First-principles data

* monoclinic yttrium nickel ruthenium oxide Y2NiRuO6 (P21/c): r2SCAN density 6.41 g/cm³, energy above competing phases 4 meV/atom, cohesive energy 6.17 eV/atom
* rhombohedral lanthanum molybdenum nitride LaMoN3 (R3c): r2SCAN density 7.00 g/cm³, energy above competing phases -7 meV/atom, cohesive energy 5.88 eV/atom
* trigonal AlCNSi (P3m1): r2SCAN density 3.24 g/cm³, energy above competing phases 38 meV/atom, cohesive energy 6.09 eV/atom
* tetragonal SrSe·2H2O (P4mm): r2SCAN+rVV10 density 3.48 g/cm³, energy above competing phases 5 meV/atom, cohesive energy 3.85 eV/atom
* tetragonal Zr-Fe-Ir-Pt compound ZrFe2Ir4Pt (I4/mmm): r2SCAN density 16.66 g/cm³, energy above competing phases 70 meV/atom, cohesive energy 6.63 eV/atom, states at Fermi level 0.46 per eV per atom
* tetragonal PSe3Y4 (I4/mmm): r2SCAN density 5.47 g/cm³, energy above competing phases 17 meV/atom, cohesive energy 5.46 eV/atom, states at Fermi level 0.37 per eV per atom
* Cs3EuCl6 (P21/c): PBE density 3.10 g/cm³, energy above competing phases 7 meV/atom, cohesive energy 3.33 eV/atom
* tetragonal lithium lutetium gold germanide Li3LuAu2Ge2 (P-4m2): r2SCAN density 9.35 g/cm³, cohesive energy 3.52 eV/atom, states at Fermi level 0.08 per eV per atom
* Pt3Sb (I4/mmm): r2SCAN density 17.46 g/cm³, cohesive energy 5.08 eV/atom, states at Fermi level 0.13 per eV per atom
* hexagonal Np-Ir-Sn compound Np2Ir3Sn (P63/mmc): r2SCAN density 16.84 g/cm³, energy above competing phases 25 meV/atom, cohesive energy 6.26 eV/atom, states at Fermi level 0.61 per eV per atom
* 2H-AlAuO2: r2SCAN+rVV10 density 9.64 g/cm³, energy above competing phases 19 meV/atom, cohesive energy 5.44 eV/atom
* hexagonal rubidium peroxide (P62): r2SCAN density 2.90 g/cm³, energy above competing phases 43 meV/atom, cohesive energy 2.88 eV/atom; vs expt.: Rb2O2 (Immm): density 3.8 g/cm³
* rhombohedral lithium tungsten selenide LiW6Se8 (R-3): PBEsol density 9.758 g/cm³, mean distance to the nearest neighbour 2.534 Å, lattice constant a 9.527 Å, lattice constant c 11.31 Å, mean distance from the W site to its 9 nearest neighbours 2.648 Å
* cubic lutetium palladium boride LuPd3B (Pm-3m): r2SCAN density 10.90 g/cm³, energy above competing phases 165 meV/atom, cohesive energy 5.19 eV/atom, states at Fermi level 0.43 per eV per atom
* orthorhombic calcium rhodium germanide CaRh3Ge2 (Imma): r2SCAN density 8.08 g/cm³, cohesive energy 5.13 eV/atom, states at Fermi level 0.36 per eV per atom
* hexagonal Ac-Pt-Bi compound AcPtBi (P63mc): r2SCAN density 12.16 g/cm³, energy above competing phases -6 meV/atom, cohesive energy 4.90 eV/atom, states at Fermi level 0.15 per eV per atom